Computed values

r2SCAN + SOC predicts that AlZnSbTe (space group R3m) has an intrinsic Seebeck coefficient at 900 K of -291 μV K⁻¹.

r2SCAN + SOC predicts that silver selenide (space group Pnma) (remark: The undoped crystal's own electrons and holes change the coefficient by 10 μV/K or more up to 10¹⁹ per cm³ at 300 K, up to 10²⁰ at 600 K and up to 10²⁰ at 900 K, and the second set's often at heavier doping and lower temperature too. Those values hang on the gap, and on giving electrons and holes the same relaxation time. r2SCAN usually makes a gap too narrow. HSE06 gives these bands a gap of 0.28 eV) has an intrinsic Seebeck coefficient at room temperature of 16 μV K⁻¹, an intrinsic Seebeck coefficient at 600 K of 21 μV K⁻¹ and an intrinsic Seebeck coefficient at 900 K of 15 μV K⁻¹.

r2SCAN + SOC gives Hg2Ge2As3P (space group C2) (remark: The undoped crystal's own electrons and holes change the coefficient by 10 μV/K or more up to 10¹⁹ per cm³ at 300 K, up to 10¹⁹ at 600 K and up to 10²⁰ at 900 K, and the second set's often at heavier doping and lower temperature too. Those values, of which some even have their sign reversed, hang on the gap, and on giving electrons and holes the same relaxation time. r2SCAN usually makes a gap too narrow. HSE06 gives these bands a gap of 0.04 eV) an intrinsic Seebeck coefficient along the direction of highest electrical conductivity at room temperature of -71 μV K⁻¹, an intrinsic Seebeck coefficient along the direction of highest electrical conductivity at 600 K of -44 μV K⁻¹, an intrinsic Seebeck coefficient along the direction of highest electrical conductivity at 900 K of -42 μV K⁻¹, an intrinsic thermopower along the second most conductive direction at room temperature of -22 μV K⁻¹, an intrinsic thermopower along the second most conductive direction at 600 K of -32 μV K⁻¹ and an intrinsic thermopower along the second most conductive direction at 900 K of -43 μV K⁻¹.

HSE06 + SOC gives Cd2Ge2AsP3 (space group C2) an intrinsic Seebeck coefficient along the direction of highest electrical conductivity at 900 K of -424 μV K⁻¹, an intrinsic thermopower along the second most conductive direction at 900 K of -457 μV K⁻¹ and a thermopower S at 900 K (undoped, direction of third-highest electrical conductivity) of -487 μV K⁻¹.

r2SCAN + SOC predicts that Nb2Se9 (space group P-1) (remark: The undoped crystal's own electrons and holes change the coefficient by 10 μV/K or more up to 10¹⁸ per cm³ at 600 K and up to 10¹⁹ at 900 K, and the second set's often at heavier doping and lower temperature too. Those values, of which some even have their sign reversed, hang on the gap, and on giving electrons and holes the same relaxation time. r2SCAN usually makes a gap too narrow. HSE06 gives these bands a gap of 1.48 eV) has an intrinsic Seebeck coefficient along the direction of highest electrical conductivity at 600 K of -782 μV K⁻¹, an intrinsic Seebeck coefficient along the direction of highest electrical conductivity at 900 K of -559 μV K⁻¹, an intrinsic thermopower along the second most conductive direction at 600 K of 1 μV K⁻¹, an intrinsic thermopower along the second most conductive direction at 900 K of 10 μV K⁻¹, a thermopower S at 600 K (undoped, direction of third-highest electrical conductivity) of -73 μV K⁻¹ and a thermopower S at 900 K (undoped, direction of third-highest electrical conductivity) of -58 μV K⁻¹.

r2SCAN + SOC predicts that HfNi3 (space group R-3m) (remark: The undoped crystal's own electrons and holes change the coefficient by 10 μV/K or more up to 10²¹ per cm³ at 300 K, up to 10²¹ at 600 K and up to 10²¹ at 900 K, and the second set's often at heavier doping and lower temperature too. Those values, of which some even have their sign reversed, hang on the overlap, and on giving electrons and holes the same relaxation time. HSE06 gives these bands no gap) has a thermoelectric power of the undoped crystal parallel to the a axis at room temperature of -3 μV K⁻¹, a thermoelectric power of the undoped crystal parallel to the a axis at 600 K of 3 μV K⁻¹, a thermoelectric power of the undoped crystal parallel to the a axis at 900 K of 11 μV K⁻¹, a Seebeck tensor component Scc at room temperature without doping of -38 μV K⁻¹, a Seebeck tensor component Scc at 600 K without doping of -40 μV K⁻¹ and a Seebeck tensor component Scc at 900 K without doping of -31 μV K⁻¹.

r2SCAN + SOC predicts that AlGeTe3 (space group P-31m) (remark: The undoped crystal's own electrons and holes change the coefficient by 10 μV/K or more up to 10¹⁸ per cm³ at 900 K, and the second set's often at heavier doping and lower temperature too. Those values hang on the gap, and on giving electrons and holes the same relaxation time. r2SCAN usually makes a gap too narrow. HSE06 gives these bands a gap of 1.39 eV) has an intrinsic Seebeck coefficient at 600 K of -75 μV K⁻¹ and an intrinsic Seebeck coefficient at 900 K of -161 μV K⁻¹.

HSE06 + SOC gives Bi3AsS6 (space group P21/m) an intrinsic Seebeck coefficient along the direction of highest electrical conductivity at 600 K of -639 μV K⁻¹, an intrinsic Seebeck coefficient along the direction of highest electrical conductivity at 900 K of -431 μV K⁻¹, an intrinsic thermopower along the second most conductive direction at 600 K of -338 μV K⁻¹ and an intrinsic thermopower along the second most conductive direction at 900 K of -220 μV K⁻¹.

r2SCAN + SOC predicts that TaIrO4 (space group I41md) (remark: The undoped crystal's own electrons and holes change the coefficient by 10 μV/K or more up to 10¹⁸ per cm³ at 900 K, and the second set's often at heavier doping and lower temperature too. Those values hang on the gap, and on giving electrons and holes the same relaxation time. r2SCAN usually makes a gap too narrow. HSE06 gives these bands a gap of 2.34 eV) has a thermoelectric power of the undoped crystal parallel to the a axis at 600 K of -85 μV K⁻¹, a thermoelectric power of the undoped crystal parallel to the a axis at 900 K of -117 μV K⁻¹ and a Seebeck tensor component Scc at 900 K without doping of -58 μV K⁻¹.

r2SCAN + SOC predicts that W7MoSe16 (space group P-6m2) (remark: The undoped crystal's own electrons and holes change the coefficient by 10 μV/K or more up to 10¹⁸ per cm³ at 900 K, and the second set's often at heavier doping and lower temperature too. Those values hang on the gap, and on giving electrons and holes the same relaxation time. r2SCAN usually makes a gap too narrow. HSE06 gives these bands a gap of 1.40 eV) has a Seebeck tensor component Scc at 600 K without doping of -332 μV K⁻¹ and a Seebeck tensor component Scc at 900 K without doping of -228 μV K⁻¹.

r2SCAN + SOC predicts that BeSiAsP (space group I212121) has a thermoelectric power of the undoped crystal parallel to the a axis at 600 K of 131 μV K⁻¹, a thermoelectric power of the undoped crystal parallel to the a axis at 900 K of 94 μV K⁻¹, a Seebeck coefficient along b at zero doping and T = 600 K of 223 μV K⁻¹, a Seebeck coefficient along b at zero doping and T = 900 K of 150 μV K⁻¹, a Seebeck tensor component Scc at 600 K without doping of -283 μV K⁻¹ and a Seebeck tensor component Scc at 900 K without doping of -129 μV K⁻¹.

HSE06 + SOC gives alpha-titanium nitride iodide a thermoelectric power of the undoped crystal parallel to the a axis at room temperature of 157 μV K⁻¹, a thermoelectric power of the undoped crystal parallel to the a axis at 600 K of 116 μV K⁻¹, a thermoelectric power of the undoped crystal parallel to the a axis at 900 K of 124 μV K⁻¹, a Seebeck coefficient along b at zero doping and T = 300 K of -358 μV K⁻¹, a Seebeck coefficient along b at zero doping and T = 600 K of -278 μV K⁻¹ and a Seebeck coefficient along b at zero doping and T = 900 K of -255 μV K⁻¹.

r2SCAN + SOC predicts that Cs2In3 (space group I4/mmm) (remark: The undoped crystal's own electrons and holes change the coefficient by 10 μV/K or more up to 10²⁰ per cm³ at 300 K, up to 10²⁰ at 600 K and up to 10²⁰ at 900 K, and the second set's often at heavier doping and lower temperature too. Those values, of which some even have their sign reversed, hang on the overlap, and on giving electrons and holes the same relaxation time. r2SCAN can close a real gap. HSE06 gives these bands a gap of 0.16 eV) has a thermoelectric power of the undoped crystal parallel to the a axis at room temperature of -89 μV K⁻¹, a thermoelectric power of the undoped crystal parallel to the a axis at 600 K of -76 μV K⁻¹, a thermoelectric power of the undoped crystal parallel to the a axis at 900 K of -68 μV K⁻¹, a Seebeck tensor component Scc at room temperature without doping of 100 μV K⁻¹, a Seebeck tensor component Scc at 600 K without doping of -89 μV K⁻¹ and a Seebeck tensor component Scc at 900 K without doping of -160 μV K⁻¹.

r2SCAN + SOC predicts that Ba5Sb2OSe (space group P4/mmm) (remark: The undoped crystal's own electrons and holes change the coefficient by 10 μV/K or more up to 10¹⁸ per cm³ at 900 K, and the second set's often at heavier doping and lower temperature too. Those values hang on the gap, and on giving electrons and holes the same relaxation time. r2SCAN usually makes a gap too narrow) has an intrinsic Seebeck coefficient at 600 K of -23 μV K⁻¹ and an intrinsic Seebeck coefficient at 900 K of -34 μV K⁻¹.

HSE06 + SOC predicts that ZrBiAgS4 (space group Imma) has an intrinsic Seebeck coefficient at 900 K of 75 μV K⁻¹.

r2SCAN + SOC predicts that CuYBaSe3 (space group Cmcm) (remark: The undoped crystal's own electrons and holes change the coefficient by 10 μV/K or more up to 10¹⁸ per cm³ at 900 K, and the second set's often at heavier doping and lower temperature too. Those values hang on the gap, and on giving electrons and holes the same relaxation time. r2SCAN usually makes a gap too narrow. HSE06 gives these bands a gap of 1.68 eV) has a thermoelectric power of the undoped crystal parallel to the a axis at 600 K of -313 μV K⁻¹, a thermoelectric power of the undoped crystal parallel to the a axis at 900 K of -308 μV K⁻¹, a Seebeck coefficient along b at zero doping and T = 600 K of -362 μV K⁻¹ and a Seebeck coefficient along b at zero doping and T = 900 K of -316 μV K⁻¹.